DFT results

WVSiO5 in C2/c
functional: HSE
largest local moment: 2.10 Bohr magnetons
net magnetization: 0.12 T

NiCoIr2O6 in Pmn21
functional: r²SCAN+U
largest local moment: 2.59 Bohr magnetons
net magnetization: 0.00 T
unsigned degree of spin polarisation at E_F: 0.00 %
FM stabilisation energy against the most favourable competing order: -61.3 meV per magnetic atom

Ni3CuO6 in Cmmm
functional: r²SCANh
largest local moment: 0.74 Bohr magnetons
net magnetization: 0.13 T

Zn3Mn3C in Pbcm
functional: GGA-PBEsol
largest local moment: 1.70 Bohr magnetons
net magnetization: 0.00 T
unsigned degree of spin polarisation at E_F: 0.00 %
FM stabilisation energy against the most favourable competing order: -60 meV per magnetic atom